DFT results

When an interstitial H atom (H_i) in tetragonal ordered Mg0.25Zn0.75S (I-42m) (under the most favorable growth conditions for the defect) is calculated with r2SCAN with HSE06 band edges, the defect formation energy ΔHD,q (q = +1, EF = EV) is 0.16 eV, the defect formation energy ΔHD,q (q = 0, EF = EV) is 2.97 eV and the defect formation energy ΔHD,q (q = -1, EF = EV) is 4.67 eV.
When orthorhombic Mg2Mn3O8 (Pmn21) is calculated with r2SCAN+U, the shortest Mn–O bond length is 1.85 Å and the shortest Mg–O bond length is 1.94 Å.
We ran r2SCAN+rVV10 with HSE06 band edges on a Sn atom occupying a Bi lattice site (SnBi) in cubic Y3Au3Bi4 (I-43d) (under the most favorable growth conditions for the defect) and found that its defect formation energy ΔHD,q (q = 0, EF = EV) is 0.62 eV and its defect formation energy ΔHD,q (q = -1, EF = EV) is 0.68 eV.
We ran r2SCAN on the (011) surface of Fe3Ir13 (Amm2) and found that its surface energy σ is 2.7 J/m2.
We ran r2SCAN on monoclinic RbLuGeS3 (P21/m) and found that its electronic band gap at the r2SCAN level without SOC is 1.41 eV.
When Cs2YbBr2F2 (I4/mmm) is calculated with r2SCAN+rVV10, the E_hull is 117 meV per atom, the cohesive energy Ec is 4.03 eV per atom, the ρ is 5.35 g/cm^3 and the energy of formation including the spin-orbit interaction is -2.786 eV per atom.
We ran r2SCAN on Pd6Cu5Ge (Cmmm) and found that its average Bader volume per Pd atom is 15.6 Å3, its average Bader volume per Cu atom is 11.0 Å3 and its average Bader volume per Ge atom is 12.2 Å3.
We ran r2SCAN on amorphous Fe40B35Co25 (remark: a learned potential made the glass) and found that its mass density is 7.35 g/cm^3.
When monoclinic MgSiAsP (Cc) is calculated with r2SCAN+rVV10, the ρ is 3.00 g/cm^3, the formation energy ΔEcp relative to the most competing phases is 2 meV per atom and the cohesive energy Ec is 3.77 eV per atom.
When tetragonal HfPd7Sb2 (I4/mmm) is calculated with r2SCAN, the maximum ρλ over the transport axes is 37.3 ×10⁻¹⁶ Ω m².
We ran r2SCAN on tetragonal Sc3MgRu2 (P4/mmm) and found that its incompressibility is 86 GPa.
When HfZrSnS2Se4 (Cm) is calculated with rev-vdW-DF2, the theoretical bandgap is 0.2 eV.
We ran PET-MAD-S 1.6 (machine-learned potential) on Hf2Ta3Sb4 (Cm) and found that its mean atomic volume is 22 Å^3/atom.
We ran rev-vdW-DF2 on trigonal GaSbSe2Te (P3m1) and found that its incompressibility is 36 GPa.
We ran r2SCAN on the pseudowollastonite-type SrSiO3(11-1) surface (terminated by a half layer of O over SiO, a half layer of O and Sr) and found that its outward displacement of the outermost O atoms relative to the slab centre is -0.16 Å.
When monoclinic K2BaUI8 (P2/m) is calculated with r2SCAN+U, the site-resolved magnetic moment (U) is 2.05 μ_B.
We ran r2SCAN on tetragonal YPdAuSi2 (I-4m2) and found that its volume-normalized absorption cross section of a small nanosphere in water (400–700 nm) is 18 μm²/μm³ and its volume-normalized absorption cross section of a small nanosphere in water (700–1350 nm) is 7.0 μm²/μm³.
When tetragonal Nb2VRu (P4/mmm) is calculated with r2SCAN, the real part ε1 of the complex permittivity for 633 nm light is -6.7 and the imaginary part of the dielectric function at 633 nm is 37.
We ran r2SCAN+U on monoclinic SrCaVMoO6 (P21) and found that its formation energy per atom is -2.8 eV per atom.
When K2PrErSe4 (P2/m) is calculated with HSE06 (remark: 4f levels left out), the theoretical bandgap is 2.6 eV.
When CaAgVO4 (Pnma) is calculated with r2SCAN, the 1D u_rms(Ag) at 0 K is 0.053 Å, the 1D u_rms(Ca) at 0 K is 0.050 Å, the 1D u_rms(V) at 0 K is 0.039 Å and the 1D u_rms(O) at 0 K is 0.064 Å.
We ran r2SCAN on the orthorhombic BiMnO3(100) surface (Pnma) (terminated by 2 O over Bi) and found that its outward displacement of the outermost O atoms relative to the slab centre is -0.15 Å.
When triclinic C20H14ClNO4 (P-1) is calculated with r2SCAN+rVV10, the me* (10° from [100]) is 9.6 m_0 and the conduction-band effective mass 10° off the ac-plane normal is 22 m_0.
We ran r2SCAN+rVV10 on a-Te-Ge-Sb-Si (25 at.% Ge, 20 at.% Sb and 7 at.% Si, balance Te) (remark: a learned potential made the glass) and found that its harmonic heat capacity at 100 K is 0.181 J/(g K), its harmonic heat capacity at 150 K is 0.205 J/(g K), its harmonic heat capacity at 200 K is 0.217 J/(g K), its harmonic heat capacity at 250 K is 0.223 J/(g K), its harmonic heat capacity at 300 K is 0.227 J/(g K) and its harmonic heat capacity at 400 K is 0.231 J/(g K).